DFT results

SCAN run on lead(II) oxide (PbO) [R-3] finished: conventional cell volume (hexagonal axes, Z = 36) = 1695 Å³
DFT (PBE) run on VGa2 [P6422] finished: conventional cell volume = 138.3 Å³, number of atoms in the cell = 9
r²SCAN+rVV10 run on lead (Pb) [Fm-3m] finished: conventional cell volume = 121.8 Å³, number of atoms in the cell = 4
DFT (PBEsol) run on Hf5ScRu4Ga2 [I4/mmm] finished: conventional cell volume = 405.1 Å³, number of atoms in the cell = 24
SevenNet-l3i5 (machine-learned potential) run on PdNi4 [C2/m] finished: conventional cell volume = 118.8 Å³, number of formula units Z = 2
HSE06 hybrid DFT run on MgNi2Al [P63/mmc] finished: conventional cell volume (Z = 2) = 110.8 Å³
r2SCAN meta-GGA run on Sc5Hf2Cd2B12 [P-3m1] finished: conventional cell volume = 245.1 Å³, number of formula units Z = 1
DFT (PBE) run on CrNi3 [R-3m] finished: conventional cell volume (hexagonal axes, Z = 3) = 132.1 Å³, volume per atom = 11.01 Å³
SevenNet-l3i5 (machine-learned potential) run on Pb3ZrSn2O9 [P4/mmm] finished: conventional cell volume (Z = 1) = 215.2 Å³
PET-OMat-S (machine-learned potential) run on Hg2Zn2STe3 [Pm] finished: conventional cell volume (8 atoms) = 245.1 Å³
GFN1-xTB (tight binding) run on gallium phosphide (GaP) finished: conventional cell volume (8 atoms) = 180.5 Å³, volume per atom = 22.56 Å³
r2SCAN meta-GGA run on LaYCo2 [Amm2] finished: conventional cell volume = 170.8 Å³, number of formula units Z = 2, volume per atom = 21.35 Å³
r2SCAN meta-GGA run on InGaTa4Te4 [P2/m] finished: conventional cell volume = 559.8 Å³, number of formula units Z = 2
r²SCAN+rVV10 run on Rb2MgSiTe2Se2 [P21212] finished: conventional cell volume (16 atoms) = 499.5 Å³, volume per atom = 31.22 Å³
SG4 run on BaPdZn3 [Pm-3m] finished: conventional cell volume = 114.5 Å³, number of atoms in the cell = 5, volume per atom = 22.90 Å³
HSE06 hybrid DFT run on Ta6S [P-1] finished: conventional cell volume (Z = 2) = 244.6 Å³
rev-vdW-DF2 run on Zr4SSe6Te [Cm] finished: conventional cell volume = 616.2 Å³, number of formula units Z = 2
r2SCAN meta-GGA run on aluminum hydride (AlH3) [R-3c] finished: conventional cell volume (hexagonal axes) = 199.3 Å³, number of formula units Z = 6
r2SCAN meta-GGA run on K6MgBr2Cl6 [Fm-3m] finished: conventional cell volume (60 atoms) = 1996 Å³
optB86b-vdW run on yttrium monoselenide (YSe) [Pm-3m] finished: conventional cell volume (2 atoms) = 43.86 Å³
MACE-MPA-0 (machine-learned potential) run on MnFeNi4 [Pmmm] finished: conventional cell volume = 68.80 Å³, number of formula units Z = 1
r2SCAN meta-GGA run on Lu2ZrN3 [P63/mmc] finished: conventional cell volume = 153.6 Å³, number of formula units Z = 2
PET-OMat-S (machine-learned potential) run on Mn2FeSi [Pmmm] finished: conventional cell volume = 43.79 Å³, number of atoms in the cell = 4
r²SCAN+rVV10 run on K2GeAs2 [Ibam] finished: conventional cell volume = 603.6 Å³, number of atoms in the cell = 20
HSE06 hybrid DFT run on Cr2N [Pbcn] finished: conventional cell volume = 110.5 Å³, number of atoms in the cell = 12, volume per atom = 9.208 Å³
r2SCAN meta-GGA run on CaCu2Zn9 [I41/amd] finished: conventional cell volume = 721.9 Å³, number of formula units Z = 4
r2SCAN meta-GGA run on CsOs2As2 [I4/mmm] finished: conventional cell volume = 240.8 Å³, number of formula units Z = 2
r2SCAN meta-GGA run on Sr5Cr4O9 [Immm] finished: conventional cell volume = 502.2 Å³, number of atoms in the cell = 36
DFT (PBEsol) run on Ba6BiB3S12 [P21/c] finished: conventional cell volume = 2163 Å³, number of formula units Z = 4
DFT-LDA run on CeZrNi4 [F-43m] finished: conventional cell volume (Z = 4) = 329.1 Å³, volume per atom = 13.71 Å³
DFT (PBEsol) run on In3GaP2Bi2 [Amm2] finished: conventional cell volume = 475.8 Å³, number of formula units Z = 2
r2SCAN meta-GGA run on MgCd [Pm-3m] finished: conventional cell volume = 41.83 Å³, number of formula units Z = 1, volume per atom = 20.91 Å³